With r²SCAN, we obtain for Al2 B1 Bi1 O6 (C2/c, #15) an average Bader volume per Bi atom of 16.8 Å3, an average Bader volume per Al atom of 3.7 Å3, an average Bader volume per B atom of 1.1 Å3 and an average Bader volume per O atom of 15.0 Å3. Calculations on Na3In3HfS8 (R-3m) with r²SCAN yield an average Bader volume per Na atom of 9.4 Å3, an average Bader volume per In atom of 14.9 Å3, an average Bader volume per Hf atom of 12.2 Å3 and an average Bader volume per S atom of 30.8 Å3. With r²SCAN, we obtain for intermetallic Ba3In2Ga2 (Immm, #71) an average Bader volume per Ba atom of 33.2 Å3, an average Bader volume per In atom of 46.1 Å3 and an average Bader volume per Ga atom of 30.9 Å3. Calculations on Li2Mg2RhPdZn2 (P-4m2) with r²SCAN yield an average Bader volume per Li atom of 3.4 Å3, an average Bader volume per Mg atom of 6.4 Å3, an average Bader volume per Rh atom of 30.3 Å3, an average Bader volume per Pd atom of 29.7 Å3 and an average Bader volume per Zn atom of 18.9 Å3. With r²SCAN, we obtain for intermetallic Ca8Ag2Sn (C2/m, #12) an average Bader volume per Ca atom of 20.8 Å3, an average Bader volume per Ag atom of 62.6 Å3 and an average Bader volume per Sn atom of 71.3 Å3. Calculations on intermetallic Au2Zn8Sn (C2/m, #12) with r²SCAN yield an average Bader volume per Au atom of 22.7 Å3, an average Bader volume per Zn atom of 14.8 Å3 and an average Bader volume per Sn atom of 24.0 Å3. With r2SCAN+rVV10, we obtain for the cesium barium neptunium sulfide Cs3Ba2NpS6 (C2/m, #12) an average Bader volume per Cs atom of 39.0 Å3, an average Bader volume per Ba atom of 27.9 Å3, an average Bader volume per Np atom of 18.5 Å3 and an average Bader volume per S atom of 35.0 Å3. With r²SCAN, we obtain for the samarium cadmium germanide Sm2CdGe2 (P4/mbm, #127) an average Bader volume per Sm atom of 20.2 Å3, an average Bader volume per Cd atom of 26.1 Å3 and an average Bader volume per Ge atom of 25.4 Å3. With r²SCAN, we obtain for C1 Hf3 N1 Sn1 (P-3m1, #164) an average Bader volume per Hf atom of 13.1 Å3, an average Bader volume per Sn atom of 26.3 Å3, an average Bader volume per C atom of 13.6 Å3 and an average Bader volume per N atom of 12.4 Å3. Calculations on SrZnOS (Pca21) with r²SCAN yield an average Bader volume per Sr atom of 18.2 Å3, an average Bader volume per Zn atom of 12.1 Å3, an average Bader volume per O atom of 15.3 Å3 and an average Bader volume per S atom of 32.5 Å3. With r2SCAN+U, we obtain for Ga2VMoO6 (C2/c) an average Bader volume per Ga atom of 9.0 Å3, an average Bader volume per V atom of 8.4 Å3, an average Bader volume per Mo atom of 13.1 Å3 and an average Bader volume per O atom of 14.0 Å3. Calculations on Sr3ScIn4 (P4/mmm) with r²SCAN yield an average Bader volume per Sr atom of 21.5 Å3, an average Bader volume per Sc atom of 14.4 Å3 and an average Bader volume per In atom of 40.6 Å3.